Q: What does r²SCAN give for CsBiF6 (cesium hexafluorobismuthate) (space group Fm-3m)?
A: The cell volume V is 992.3 Å³ and the number of formula units Z is 4.

Q: What does r²SCAN give for ordered InP0.25As0.25Sb0.5 (space group Pmm2)?
A: The cell volume V (8 atoms) is 247.7 Å³.

Q: What does r²SCAN+rVV10 give for CeBr8 (space group C2/c)?
A: The cell volume V is 1277 Å³, the number of atoms in the cell is 36 and the volume per atom is 35.48 Å³.

Q: What does r²SCAN give for HfVP (space group Pnma)?
A: The cell volume V is 178.2 Å³ and the number of atoms in the cell is 12.

Task: estimate the r²SCAN result for Ag2In2SnS6 (space group C2/m).
Answer: cell volume V (Z = 2) 482.5 Å³ and volume per atom 21.93 Å³

Q: What does r²SCAN give for Pa2CTe2 (space group C2/m)?
A: The cell volume V (20 atoms) is 504.4 Å³ and the volume per atom is 25.22 Å³.

Q: What does r²SCAN give for Ti3PbN (space group Cmcm)?
A: The cell volume V (Z = 4) is 310.4 Å³.

Task: estimate the DFT-LDA result for KTlO (space group R-3m).
Answer: cell volume V (hexagonal axes, 18 atoms) 377.7 Å³ and volume per atom 20.98 Å³

Q: What does r²SCAN give for CsNaCrN2 (space group C2/m)?
A: The cell volume V (20 atoms) is 367.2 Å³.

Q: What does MACE-MPA-0 (machine-learned potential) give for Ga2AlBP4 (space group Amm2)?
A: The cell volume V is 296.1 Å³ and the number of formula units Z is 2.

Task: estimate the MACE-MPA-0 (machine-learned potential) result for HfS2 (hafnium disulphide) (space group Pca21).
Answer: cell volume V 237.9 Å³, number of atoms in the cell 12 and volume per atom 19.83 Å³

Q: What does GGA-PBEsol give for Nb2TiTa2C5 (space group R3m)?
A: The cell volume V (hexagonal axes) is 323.6 Å³, the number of atoms in the cell is 30 and the volume per atom is 10.79 Å³.